Calculated properties

| compound | symmetry | functional | remark | result |
|---|---|---|---|---|
| CdMn3O4 | R-3m | DFT-r2SCAN | - | net moment 0.00 μB per formula unit |
| Br6Cs2MnSn | Fm-3m | r²SCAN+U+rVV10 | - | total magnetic moment 0.00 μB per formula unit |
| As2Te2Se | R-3m | rev-vdW-DF2 | - | total spin moment per formula unit 0.00 μB |
| Ca2CdSb2 | Pm | r²SCAN+rVV10 | - | magnetic moment 0.00 μB per formula unit |
| B8CaY | Pmmm | DFT-r2SCAN | - | total spin moment 0.00 μB/formula unit |
| AlCo2Ni | P4/mmm | DFT (LDA) | other calculations of this phase find no net moment | net moment 2.97 μB/formula unit |
| MnNi2Pt | P4/mmm | DFT-PBE | - | net moment 4.90 μB per formula unit |
| MnPdS3Se | Cm | PBEsol+SOC | another spin order may be lower | total magnetic moment 2.78 μB per formula unit |
| B2O9S2 | C2 | r²SCAN+rVV10 | - | magnetic moment 0.00 μB per formula unit |
| rock salt HfN | - | DFT-PBE | - | total spin moment 0.00 μB/formula unit |
| Fe2PtNi | Pmmm | WC | - | net moment per formula unit 6.33 μB |
| CsNO26Sb2W6 | R3 | r²SCAN+U | - | magnetic moment per formula unit 0.00 μB |
| N5NbNiTi2 | P-6m2 | DFT-r2SCAN | the magnetic order is undecided | magnetic moment 0.00 μB/formula unit |
| FeIrRh | P4mm | DFT-r2SCAN | - | magnetic moment 0.00 μB per formula unit |
| CdAlGeAs3 | C2 | r²SCAN+rVV10 | - | net magnetic moment per formula unit 0.00 μB |
| Co2Rh3 | Cmmm | PBEsol+SOC | another spin order may be lower | magnetic moment 4.31 μB per formula unit |
| chrysoberyl (Al2BeO4) | - | r²SCAN+U | - | total spin moment 0.00 μB/formula unit |
| Ag4Si5O12 | I-4 | DFT-r2SCAN | - | magnetic moment 0.00 μB per formula unit |
| Br2ClFe | Imm2 | r²SCAN+U+rVV10 | - | net magnetic moment 0.00 μB per formula unit |
| Hf2Ag3B3 | Amm2 | DFT-r2SCAN | - | total spin moment 0.00 μB/formula unit |
| Co2Pd | P-3m1 | DFT-PBE | - | total spin moment 3.79 μB per formula unit |
| GaLaPd2 | Pnma | DFT-r2SCAN | - | total spin moment per formula unit 0.00 μB |
| CaI2 | P-3m1 | HSE06+D3 | - | net magnetic moment 0.00 μB/formula unit |
| GeNbY | P4/nmm | DFT-r2SCAN | - | magnetic moment 0.70 μB/formula unit |
| P2SrZn2 | P-3m1 | r²SCAN+rVV10 | - | total magnetic moment per formula unit 0.00 μB |
| BaC2W | Pnma | r²SCAN+rVV10 | - | net magnetic moment 0.00 μB/formula unit |
| RhTe3 | P21/c | r²SCAN+rVV10 | - | magnetic moment 0.00 μB/formula unit |
| Cs2MnTe3 | Cmcm | r²SCAN+rVV10 | - | total spin moment 0.00 μB/formula unit |
| AsAuGeHf | P4/nmm | DFT-r2SCAN | - | total magnetic moment 0.00 μB per formula unit |
| GaLiSb2 | Pca2_1 | r²SCAN+rVV10 | - | net moment 0.00 μB per formula unit |
| BCTi2 | R-3m | DFT-r2SCAN | - | magnetic moment 0.00 μB per formula unit |
| BaO5Sr4 | I4/mmm | DFT-r2SCAN | - | net moment 0.00 μB/formula unit |